Crystal  Symmetry  measured  Method  Result
Y$_5$Al$_2$Te$_2$  Cmce  -  DFT (r2SCAN)  volumetric mass density 5.07 g/cm^3; energy relative to competing phases -16 meV per atom; energy of cohesion 4.55 eV per atom; D(E$_F$) 0.50 per eV per atom
NbC  P$\bar{6}$m2  NbC (B1 (rock salt), Fm-3m): density 7.78 g/cm³  DFT (r2SCAN)  volumetric mass density 7.512 g/cm^3; average nearest-neighbor distance 2.273 angstrom; unit-cell parameter a 3.057 angstrom; unit-cell parameter c 2.865 angstrom; average distance from Nb to its 6 nearest neighbors 2.273 angstrom
TaV$_2$C  Cmcm  -  DFT (r2SCAN)  volumetric mass density 10.39 g/cm^3; energy relative to competing phases 51 meV per atom; energy of cohesion 6.64 eV per atom; D(E$_F$) 0.36 per eV per atom
Al$_{32}$O$_{45}$  R32  -  DFT (r2SCAN)  volumetric mass density 3.88 g/cm^3; energy relative to competing phases 47 meV per atom; energy of cohesion 6.33 eV per atom; D(E$_F$) 0.01 per eV per atom